DFT results

compound  space group  method  result
Ca2NiIr2  #71  r²SCAN  unit-cell volume (10 atoms) 196.9 Å³
W2CuAl5  #123  r²SCAN  unit-cell volume 115.8 Å³; number of formula units Z 1
Fe2Mo  #194  PET-OMat-S (machine-learned potential)  unit-cell volume (12 atoms) 145.9 Å³
ZrO2 (zirconia)  #12  vdW-DF-cx  unit-cell volume 266.4 Å³; number of formula units Z 6
TlBa2LaHf4O12  #6  r²SCAN  unit-cell volume (Z = 1) 285.0 Å³
MgHgSe2  #9  r²SCAN  unit-cell volume 890.7 Å³; number of formula units Z 8; volume per atom 27.84 Å³
ZnMo6S8  P1  r²SCAN  unit-cell volume (15 atoms) 275.9 Å³; volume per atom 18.39 Å³
CdHg3Te4  #215  r²SCAN  unit-cell volume 283.7 Å³; number of formula units Z 1
Bi3RuNb12O36  P1  r²SCAN  unit-cell volume 665.1 Å³; number of atoms in the cell 52
LiAg2AsO4  #82  r²SCAN  unit-cell volume (Z = 2) 210.9 Å³
Al5As4Bi  I-4  PET-OMat-S+D3(BJ) (machine-learned potential)  unit-cell volume (Z = 2) 487.1 Å³
Eu2H2S  #164  r²SCAN  unit-cell volume 94.65 Å³; number of formula units Z 1